Simulation summary

## tetragonal Cs3F7Si in No. 127
r2SCAN results
stiffness matrix element C11: 32.8 GPa
stiffness matrix element C12: 23.8 GPa
stiffness matrix element C13: 21.2 GPa
stiffness matrix element C33: 53.9 GPa
stiffness matrix element C44: 16.1 GPa
stiffness matrix element C66: 15.5 GPa

## tetragonal Ga5Sn4 in No. 139
r2SCAN results
D(E_F): 0.40 per eV per atom

## GeSiON2 in P21, at 600 K
r2SCAN results
frequency below which phonons contribute 50% of κ_L in 100 nm grains: 115 cm-1
frequency below which phonons contribute 90% of κ_L in 100 nm grains: 245 cm-1

## tetragonal Pd5Sb2Sr2 in No. 123
r2SCAN results
EFG tensor eigenvalue V_zz for Sb: 19.1 ×10²¹ V/m²
asymmetry parameter of the electric field gradient at Sb: 0.00
size of the Sb NMR quadrupolar coupling C_Q: 250 MHz
frequency of the uppermost Sb NQR line: 75.1 MHz

## hexagonal GaInSSe in No. 186
rVV10 results
softest optical mode frequency at q = 0 (negative if unstable): 17.54 cm-1

## orthorhombic LaMg2Zn in No. 63
r2SCAN results
colour parameter L*: 88
redness (a*): -3
b* value: 0.00
C* (CIELAB color): 3

## cubic Ca2InSn in No. 225
r2SCAN results
5s-projected electron count per In site in the occupied bands: 1.7
indium 5s band centre (filled states only, Fermi level at zero): -5.38 eV
5p-projected electron count per In site in the occupied bands: 2.7
indium 5p band centre (filled states only, Fermi level at zero): -1.81 eV
5s-projected electron count per Sn site in the occupied bands: 1.7
tin 5s band centre (filled states only, Fermi level at zero): -7.31 eV

## cubic Fe4SnZr in No. 216
r2SCAN results
local magnetic moment on Zr: -0.65 μB
local magnetic moment on Fe: 2.78 μB

## orthorhombic Ag2EuS4Si in No. 23
r2SCAN results
avg. Bader charge (Ag): 0.40 e
avg. Bader charge (Eu): 1.55 e
avg. Bader charge (Si): 2.69 e
avg. Bader charge (S): -1.26 e

## NaCl-type ThSe(100)/orthorhombic KAuO2(010)
r2SCAN+rVV10 results
remark: this method failed a lab check: work of separation
work of interfacial separation: 0.21 J/m^2

## C15 HfW2 in Fd-3m, (100) surface
r2SCAN results
surface energy per unit area: 3.5 J/m^2

## monoclinic Bi5NaNb4O18 in No. 8
r2SCAN results
EFG tensor eigenvalue V_zz for Na: -0.51 ×10²¹ V/m²
asymmetry parameter of the electric field gradient at Na: 0.32
size of the Na NMR quadrupolar coupling C_Q: 1.28 MHz
frequency of the uppermost Na NQR line: 0.649 MHz

## orthorhombic BiCo2Hf in No. 51
r2SCAN+rVV10 results
mass per unit volume: 11.13 g cm⁻³
energy relative to the most stable decomposition products: 95 meV atom⁻¹
cohesive energy per atom: 4.97 eV atom⁻¹
electronic density of states at the Fermi level N(E_F): 0.61 per eV per atom

## LaV2O6(IO3) in Pbcm, O vacancy, site 4d at 0.48 1.0 0.25
r2SCAN with HSE06 band edges results
number of unpaired electrons (q = +2): 0.00
number of unpaired electrons (q = +1): 1
number of unpaired electrons (q = 0): 0.00
number of unpaired electrons (q = -1): 1

## NaCl-type rhodium monohydride
r2SCAN + spin-orbit coupling results
local orbital moment on Rh for spin quantisation along the a axis: 0.034 μB

## monoclinic LaPd3Si2 in No. 12
r2SCAN results
V/N: 18 Å^3/atom

## trigonal magnesium antimonide, hole-type charge carriers
r2SCAN + spin-orbit coupling results
remark: The undoped crystal's own electrons and holes change the coefficient by 10 μV/K or more up to 10¹⁸ per cm³ at 600 K and up to 10¹⁹ at 900 K, and the second set's often at heavier doping and lower temperature too. Those values, of which some even have their sign reversed, hang on the gap, and on giving electrons and holes the same relaxation time. r2SCAN usually makes a gap too narrow. HSE06 gives these bands a gap of 0.48 eV
maximum power factor divided by relaxation time at 600 K with a Seebeck coefficient magnitude of at least 100 μV/K: 9.0 ×10¹⁰ W/(m K² s)
maximum power factor divided by relaxation time at 900 K with a Seebeck coefficient magnitude of at least 100 μV/K: 18 ×10¹⁰ W/(m K² s)

## non-crystalline yttrium-oxygen (40 at.% Y and 60 at.% O), O-site S, mean over sites
HSE06 results
remark: this method missed its lab check; a learned potential made the glass; only 2 of 5 sites gave a value
unrelaxed charge transition level from E_VBM, +1 → +2 in the +1 geometry: 0.01 eV
vertical defect level below E_c, charge state +1 to +2: 5.21 eV

## rhombohedral Na6O6W in No. 148, at 600 K
r2SCAN results
heat-carrier mean free path (median): 7.5 nm
median group velocity of heat-carrying phonons: 3.0 km s⁻¹
κ-weighted median phonon relaxation time: 2.4 ps

## monoclinic TaC10N2H10Cl4 in No. 12
r2SCAN+rVV10 results
2p-projected electron count per N site in the occupied bands: 3.1
centre of gravity of the occupied N 2p states with respect to the top of the valence band: -6.06 eV
1s-projected electron count per H site in the occupied bands: 0.6
centre of gravity of the occupied H 1s states with respect to the top of the valence band: -7.04 eV
5d-projected electron count per Ta site in the occupied bands: 2.9
centre of gravity of the occupied Ta 5d states with respect to the top of the valence band: -4.40 eV

## rhombohedral AgAu5Co in No. 160, spins alternating (11-20) planes
r2SCAN results
V/N: 17 Å^3/atom

## rhombohedral B2CaHfO6 in No. 148, at 300 K
r2SCAN results
κ_ph: 6.7 W/m-K
k_L (no isotope scattering): 6.9 W/m-K
κ_L at 100 nm grain size: 4.4 W/m-K
phononic thermal diffusivity: 2.8 mm²/s
heat capacity at constant volume (C_v): 2.37 MJ/(m³ K)
heat-capacity-weighted anharmonic linewidth (% of frequency): 1.6

## 2L-Li2WS4
r2SCAN+rVV10 results
remark: this method failed a lab check: work of separation
interlayer separation energy: 0.145 J/m^2

## Ag2GaSbS4 in Pmn21
r2SCAN results
EFG tensor eigenvalue V_zz for Sb: -17.3 ×10²¹ V/m²
asymmetry parameter of the electric field gradient at Sb: 0.15
size of the Sb NMR quadrupolar coupling C_Q: 227 MHz
frequency of the uppermost Sb NQR line: 67.6 MHz